AgOF2 in No. 5 / r2SCAN+rVV10 / phonon contribution to the Helmholtz free energy (T = 50 K) 47 meV/atom / phonon contribution to the Helmholtz free energy (T = 100 K) 42 meV/atom / phonon contribution to the Helmholtz free energy (T = 200 K) 23 meV/atom / phonon contribution to the Helmholtz free energy (T = 298 K) -6 meV/atom / phonon contribution to the Helmholtz free energy (T = 600 K) -135 meV/atom / phonon contribution to the Helmholtz free energy (T = 1000 K) -363 meV/atom
C20H20MnN2O8 in No. 2 / r2SCAN+rVV10 / phonon contribution to the Helmholtz free energy (T = 50 K) 205 meV/atom / phonon contribution to the Helmholtz free energy (T = 100 K) 204 meV/atom / phonon contribution to the Helmholtz free energy (T = 200 K) 199 meV/atom / phonon contribution to the Helmholtz free energy (T = 298 K) 190 meV/atom / phonon contribution to the Helmholtz free energy (T = 600 K) 145 meV/atom / phonon contribution to the Helmholtz free energy (T = 1000 K) 47 meV/atom
CuCoAlO4 (copper cobalt aluminum oxide) in No. 91 / r2SCAN+U / phonon contribution to the Helmholtz free energy (T = 50 K) 75 meV/atom / phonon contribution to the Helmholtz free energy (T = 100 K) 74 meV/atom / phonon contribution to the Helmholtz free energy (T = 200 K) 69 meV/atom / phonon contribution to the Helmholtz free energy (T = 298 K) 57 meV/atom / phonon contribution to the Helmholtz free energy (T = 600 K) -15 meV/atom / phonon contribution to the Helmholtz free energy (T = 1000 K) -164 meV/atom
BaNd2O4 (barium neodymium oxide) in No. 62 / r2SCAN / phonon contribution to the Helmholtz free energy (T = 50 K) 45 meV/atom / phonon contribution to the Helmholtz free energy (T = 100 K) 42 meV/atom / phonon contribution to the Helmholtz free energy (T = 200 K) 28 meV/atom / phonon contribution to the Helmholtz free energy (T = 298 K) 4 meV/atom / phonon contribution to the Helmholtz free energy (T = 600 K) -108 meV/atom / phonon contribution to the Helmholtz free energy (T = 1000 K) -316 meV/atom
BaRu2O6 (barium ruthenium oxide) in No. 162 / r2SCAN / phonon contribution to the Helmholtz free energy (T = 50 K) 65 meV/atom / phonon contribution to the Helmholtz free energy (T = 100 K) 63 meV/atom / phonon contribution to the Helmholtz free energy (T = 200 K) 52 meV/atom / phonon contribution to the Helmholtz free energy (T = 298 K) 34 meV/atom / phonon contribution to the Helmholtz free energy (T = 600 K) -57 meV/atom / phonon contribution to the Helmholtz free energy (T = 1000 K) -233 meV/atom
Ca4RuO6 (calcium ruthenium oxide) in No. 167 / r2SCAN / phonon contribution to the Helmholtz free energy (T = 50 K) 59 meV/atom / phonon contribution to the Helmholtz free energy (T = 100 K) 57 meV/atom / phonon contribution to the Helmholtz free energy (T = 200 K) 49 meV/atom / phonon contribution to the Helmholtz free energy (T = 298 K) 32 meV/atom / phonon contribution to the Helmholtz free energy (T = 600 K) -57 meV/atom / phonon contribution to the Helmholtz free energy (T = 1000 K) -233 meV/atom
Mo2ScO7F in No. 13 / r2SCAN / phonon contribution to the Helmholtz free energy (T = 50 K) 73 meV/atom / phonon contribution to the Helmholtz free energy (T = 100 K) 72 meV/atom / phonon contribution to the Helmholtz free energy (T = 200 K) 63 meV/atom / phonon contribution to the Helmholtz free energy (T = 298 K) 47 meV/atom / phonon contribution to the Helmholtz free energy (T = 600 K) -36 meV/atom / phonon contribution to the Helmholtz free energy (T = 1000 K) -201 meV/atom
CrGeSbO6 in No. 102 / r2SCAN+U / phonon contribution to the Helmholtz free energy (T = 50 K) 81 meV/atom / phonon contribution to the Helmholtz free energy (T = 100 K) 80 meV/atom / phonon contribution to the Helmholtz free energy (T = 200 K) 74 meV/atom / phonon contribution to the Helmholtz free energy (T = 298 K) 63 meV/atom / phonon contribution to the Helmholtz free energy (T = 600 K) -6 meV/atom / phonon contribution to the Helmholtz free energy (T = 1000 K) -150 meV/atom
Mg2SeS in No. 115 / r2SCAN / phonon contribution to the Helmholtz free energy (T = 50 K) 40 meV/atom / phonon contribution to the Helmholtz free energy (T = 100 K) 37 meV/atom / phonon contribution to the Helmholtz free energy (T = 200 K) 22 meV/atom / phonon contribution to the Helmholtz free energy (T = 298 K) -3 meV/atom / phonon contribution to the Helmholtz free energy (T = 600 K) -121 meV/atom / phonon contribution to the Helmholtz free energy (T = 1000 K) -335 meV/atom
GdFeO3 (gadolinium iron oxide) in No. 62 / r2SCAN+U / phonon contribution to the Helmholtz free energy (T = 50 K) 59 meV/atom / phonon contribution to the Helmholtz free energy (T = 100 K) 58 meV/atom / phonon contribution to the Helmholtz free energy (T = 200 K) 48 meV/atom / phonon contribution to the Helmholtz free energy (T = 298 K) 31 meV/atom / phonon contribution to the Helmholtz free energy (T = 600 K) -61 meV/atom / phonon contribution to the Helmholtz free energy (T = 1000 K) -239 meV/atom
CaGeO3 in No. 15 / r2SCAN / phonon contribution to the Helmholtz free energy (T = 50 K) 69 meV/atom / phonon contribution to the Helmholtz free energy (T = 100 K) 68 meV/atom / phonon contribution to the Helmholtz free energy (T = 200 K) 59 meV/atom / phonon contribution to the Helmholtz free energy (T = 298 K) 43 meV/atom / phonon contribution to the Helmholtz free energy (T = 600 K) -43 meV/atom / phonon contribution to the Helmholtz free energy (T = 1000 K) -211 meV/atom
M'-type TaTbO4 / r2SCAN / phonon contribution to the Helmholtz free energy (T = 50 K) 67 meV/atom / phonon contribution to the Helmholtz free energy (T = 100 K) 65 meV/atom / phonon contribution to the Helmholtz free energy (T = 200 K) 56 meV/atom / phonon contribution to the Helmholtz free energy (T = 298 K) 39 meV/atom / phonon contribution to the Helmholtz free energy (T = 600 K) -49 meV/atom / phonon contribution to the Helmholtz free energy (T = 1000 K) -221 meV/atom
CaBi2TiO6 (calcium bismuth titanium oxide) in No. 146 / r2SCAN / phonon contribution to the Helmholtz free energy (T = 50 K) 55 meV/atom / phonon contribution to the Helmholtz free energy (T = 100 K) 52 meV/atom / phonon contribution to the Helmholtz free energy (T = 200 K) 39 meV/atom / phonon contribution to the Helmholtz free energy (T = 298 K) 18 meV/atom / phonon contribution to the Helmholtz free energy (T = 600 K) -85 meV/atom / phonon contribution to the Helmholtz free energy (T = 1000 K) -278 meV/atom
RbTbSe2 (rubidium terbium selenide) in No. 166 / r2SCAN+rVV10 / phonon contribution to the Helmholtz free energy (T = 50 K) 20 meV/atom / phonon contribution to the Helmholtz free energy (T = 100 K) 14 meV/atom / phonon contribution to the Helmholtz free energy (T = 200 K) -13 meV/atom / phonon contribution to the Helmholtz free energy (T = 298 K) -52 meV/atom / phonon contribution to the Helmholtz free energy (T = 600 K) -214 meV/atom / phonon contribution to the Helmholtz free energy (T = 1000 K) -490 meV/atom
half-Heusler RuZrSb / r2SCAN / phonon contribution to the Helmholtz free energy (T = 50 K) 25 meV/atom / phonon contribution to the Helmholtz free energy (T = 100 K) 21 meV/atom / phonon contribution to the Helmholtz free energy (T = 200 K) -1 meV/atom / phonon contribution to the Helmholtz free energy (T = 298 K) -34 meV/atom / phonon contribution to the Helmholtz free energy (T = 600 K) -179 meV/atom / phonon contribution to the Helmholtz free energy (T = 1000 K) -431 meV/atom
C14 Co2Nb / r2SCAN / phonon contribution to the Helmholtz free energy (T = 50 K) 32 meV/atom / phonon contribution to the Helmholtz free energy (T = 100 K) 29 meV/atom / phonon contribution to the Helmholtz free energy (T = 200 K) 12 meV/atom / phonon contribution to the Helmholtz free energy (T = 298 K) -16 meV/atom / phonon contribution to the Helmholtz free energy (T = 600 K) -144 meV/atom / phonon contribution to the Helmholtz free energy (T = 1000 K) -373 meV/atom
clinopyroxene MnCaGe2O6 / r2SCAN+U / phonon contribution to the Helmholtz free energy (T = 50 K) 69 meV/atom / phonon contribution to the Helmholtz free energy (T = 100 K) 67 meV/atom / phonon contribution to the Helmholtz free energy (T = 200 K) 58 meV/atom / phonon contribution to the Helmholtz free energy (T = 298 K) 42 meV/atom / phonon contribution to the Helmholtz free energy (T = 600 K) -44 meV/atom / phonon contribution to the Helmholtz free energy (T = 1000 K) -213 meV/atom
Ba2FeInO5 in Cmc21 / r2SCAN+U / phonon contribution to the Helmholtz free energy (T = 50 K) 50 meV/atom / phonon contribution to the Helmholtz free energy (T = 100 K) 47 meV/atom / phonon contribution to the Helmholtz free energy (T = 200 K) 33 meV/atom / phonon contribution to the Helmholtz free energy (T = 298 K) 10 meV/atom / phonon contribution to the Helmholtz free energy (T = 600 K) -99 meV/atom / phonon contribution to the Helmholtz free energy (T = 1000 K) -301 meV/atom
MgIr3Si7 (magnesium iridium silicide) in No. 167 / r2SCAN / phonon contribution to the Helmholtz free energy (T = 50 K) 47 meV/atom / phonon contribution to the Helmholtz free energy (T = 100 K) 45 meV/atom / phonon contribution to the Helmholtz free energy (T = 200 K) 33 meV/atom / phonon contribution to the Helmholtz free energy (T = 298 K) 12 meV/atom / phonon contribution to the Helmholtz free energy (T = 600 K) -93 meV/atom / phonon contribution to the Helmholtz free energy (T = 1000 K) -290 meV/atom
CsNiPdF5 (cesium nickel palladium fluoride) in No. 74 / r2SCAN+U / phonon contribution to the Helmholtz free energy (T = 50 K) 45 meV/atom / phonon contribution to the Helmholtz free energy (T = 100 K) 41 meV/atom / phonon contribution to the Helmholtz free energy (T = 200 K) 24 meV/atom / phonon contribution to the Helmholtz free energy (T = 298 K) -2 meV/atom / phonon contribution to the Helmholtz free energy (T = 600 K) -122 meV/atom / phonon contribution to the Helmholtz free energy (T = 1000 K) -339 meV/atom
Sr6CaZrB6O18 in No. 148 / r2SCAN / phonon contribution to the Helmholtz free energy (T = 50 K) 86 meV/atom / phonon contribution to the Helmholtz free energy (T = 100 K) 85 meV/atom / phonon contribution to the Helmholtz free energy (T = 200 K) 75 meV/atom / phonon contribution to the Helmholtz free energy (T = 298 K) 58 meV/atom / phonon contribution to the Helmholtz free energy (T = 600 K) -26 meV/atom / phonon contribution to the Helmholtz free energy (T = 1000 K) -189 meV/atom
cubic BaF2 in Fm-3m / r2SCAN / phonon contribution to the Helmholtz free energy (T = 50 K) 33 meV/atom / phonon contribution to the Helmholtz free energy (T = 100 K) 30 meV/atom / phonon contribution to the Helmholtz free energy (T = 200 K) 12 meV/atom / phonon contribution to the Helmholtz free energy (T = 298 K) -16 meV/atom / phonon contribution to the Helmholtz free energy (T = 600 K) -144 meV/atom / phonon contribution to the Helmholtz free energy (T = 1000 K) -374 meV/atom
SiS in Cmc21 / r2SCAN+rVV10 / phonon contribution to the Helmholtz free energy (T = 50 K) 56 meV/atom / phonon contribution to the Helmholtz free energy (T = 100 K) 54 meV/atom / phonon contribution to the Helmholtz free energy (T = 200 K) 41 meV/atom / phonon contribution to the Helmholtz free energy (T = 298 K) 20 meV/atom / phonon contribution to the Helmholtz free energy (T = 600 K) -82 meV/atom / phonon contribution to the Helmholtz free energy (T = 1000 K) -274 meV/atom
Cu2MgSnTe4 in I-4 / r2SCAN+rVV10 / phonon contribution to the Helmholtz free energy (T = 50 K) 23 meV/atom / phonon contribution to the Helmholtz free energy (T = 100 K) 16 meV/atom / phonon contribution to the Helmholtz free energy (T = 200 K) -10 meV/atom / phonon contribution to the Helmholtz free energy (T = 298 K) -47 meV/atom / phonon contribution to the Helmholtz free energy (T = 600 K) -206 meV/atom / phonon contribution to the Helmholtz free energy (T = 1000 K) -477 meV/atom